First-principles data

r2SCAN run on Al2Ga2P3As (space group Fmm2) finished: unit-cell volume = 671.5 Å³, number of formula units Z = 4
MS-B86bl run on ScZrRuIr (space group F-43m) finished: unit-cell volume (Z = 4) = 272.2 Å³
HSE06 run on SrCa3N2F2 (space group R-3m) finished: unit-cell volume (hexagonal axes) = 783.4 Å³, number of formula units Z = 6
r2SCAN run on Ti6BBi2 (space group P-62m) finished: unit-cell volume (Z = 1) = 157.6 Å³
r2SCAN+U run on NiTiO3 (space group R3c) finished: unit-cell volume (hexagonal axes) = 303.3 Å³, number of formula units Z = 6, volume per atom = 10.11 Å³
PBEsol run on GaAlN2 (space group C2/m) finished: unit-cell volume = 167.6 Å³, number of formula units Z = 4
r2SCAN run on GeSb3 (space group R-3m) finished: unit-cell volume (hexagonal axes, 24 atoms) = 694.5 Å³
r2SCAN run on Sc14Al5Hf2N12 (space group Pmma) finished: unit-cell volume = 887.7 Å³, number of atoms in the cell = 66
HSEsol run on zinc-blende PbTe finished: unit-cell volume = 373.6 Å³, number of atoms in the cell = 8
HSE06 run on HfSiS4 (space group I41/amd) finished: unit-cell volume (24 atoms) = 495.1 Å³
PET-OMAD-S (machine-learned potential) run on HfSi (space group Cmmm) finished: unit-cell volume (Z = 2) = 68.82 Å³
r2SCAN+U run on alpha-CuMoO4 (space group P-1) finished: unit-cell volume (Z = 6) = 522.7 Å³
AM05 run on NaAsS2 (space group P21/c) finished: unit-cell volume (16 atoms) = 386.1 Å³
r2SCAN run on Ba2SrAu (space group P63/mmc) finished: unit-cell volume = 421.0 Å³, number of formula units Z = 2
MACE-MPA-0 (machine-learned potential) run on La4Ti3O12 (space group R-3) finished: unit-cell volume (hexagonal axes, 57 atoms) = 714.2 Å³
r2SCAN run on Ba2Sr2Mg3 (space group R-3m) finished: unit-cell volume (hexagonal axes) = 941.0 Å³, number of atoms in the cell = 21, volume per atom = 44.81 Å³
PBEsol run on RuNi3 (space group Pm-3m) finished: unit-cell volume = 44.57 Å³, number of formula units Z = 1
r2SCAN run on Rh5IrS8 (space group F-43m) finished: unit-cell volume = 940.8 Å³, number of formula units Z = 4, volume per atom = 16.80 Å³
MACE-MPA-0 (machine-learned potential) run on Nb2MnIn (space group P4/mmm) finished: unit-cell volume = 69.86 Å³, number of formula units Z = 1
LDA run on antifluorite Mg2Ge (space group Fm-3m) finished: unit-cell volume (Z = 4) = 253.4 Å³
PBEsol run on MoWV2O8 (space group P1) (remark: doubtful: this method may have relaxed the cell to another structure than the given one) finished: unit-cell volume (12 atoms) = 123.6 Å³
r2SCAN run on CrTiTaO6 (space group P42nm) finished: unit-cell volume = 192.4 Å³, number of formula units Z = 2
r2SCAN run on TaGe2 (space group Pnma) finished: unit-cell volume (Z = 4) = 202.0 Å³
PET-MAD-S 1.6 (machine-learned potential) run on Ag5F4I (space group I4/m) finished: unit-cell volume (Z = 2) = 346.6 Å³